DFT results

magnesium cadmium zinc selenide (MgCdZn₂Se₄) (I4̄2m)
functional: r2SCAN+rVV10
calculated direct band gap: 1.91 eV

potassium indium vanadium oxide (K₃InV₂O₈) (P3̄m1)
functional: r²SCAN
me* in the ab plane: 4.0 m_0

Cs2RbGaBr4 (Imma)
functional: r2SCAN+rVV10
electron density-of-states effective mass: 1.7 m_0
conduction band effective density of states Nc at 300 K: 5.5e+19 cm⁻³
splitting between the lowest and second-lowest conduction bands: 0.68 eV
hole effective mass mp*: 2.9 m_0
valence band DOS mass: 4.0 m_0
effective density of states for holes at T = 300 K: 2e+20 cm⁻³

Zr-Mn-Ag compound Zr₃Mn₂Ag (P4/mmm)
functional: r²SCAN
imaginary dielectric function ε2 (interband only) at 3 eV: 11
imaginary dielectric function ε2 (interband only) at 5 eV: 6.6